Magnéli phase V₇O₁₃ was studied in r2SCAN, where its unit cell volume (40 atoms) equals 396.8 Å³.
CrFe₂ZnN (space group P4/mmm) was studied in GAM (remark: doubtful), where its unit cell volume (5 atoms) equals 60.25 Å³ and its volume per atom equals 12.05 Å³.
Within PET-OMat-S (machine-learned potential), YCd₂Si₂ (space group P3̄m1) is found to have a unit cell volume (Z = 1) of 112.5 Å³.
Within PET-OMat-S (machine-learned potential), ScZr₂Zn₆ (space group P6/mmm) is found to have a unit cell volume (Z = 1) of 157.2 Å³.
chalcopyrite CdSiAs2 (space group I-42d) was studied in PET-OMat-S+D3(BJ) (machine-learned potential), where its unit cell volume equals 381.5 Å³ and its number of formula units Z equals 4.
Within r²SCAN+U, Mn₃Cr₂Si₃O₁₂ garnet is found to have a unit cell volume of 1635 Å³, a number of atoms in the cell of 160 and a volume per atom of 10.22 Å³.
Within r2SCAN, Y6SiAs2Se3 (space group C2/m) is found to have a unit cell volume of 589.0 Å³, a number of atoms in the cell of 24 and a volume per atom of 24.54 Å³.
Within PET-OMat-S (machine-learned potential), SnGe₇ (space group Cm) is found to have a unit cell volume of 407.7 Å³, a number of formula units Z of 2 and a volume per atom of 25.48 Å³.
Within PET-OMAD-S (machine-learned potential), Sc4AuHgC2 (space group P-6m2) is found to have a unit cell volume (Z = 1) of 134.5 Å³.
K₂AuPCl₆ (space group Fm3̄m) was studied in PET-OMat-S (machine-learned potential), where its unit cell volume (Z = 4) equals 1057 Å³ and its volume per atom equals 26.43 Å³.
TiFeSn (space group F4̄3m) was studied in PBE, where its unit cell volume (Z = 4) equals 220.1 Å³.
Within r2SCAN, MnSi (space group Pnma) is found to have a unit cell volume (Z = 4) of 105.0 Å³.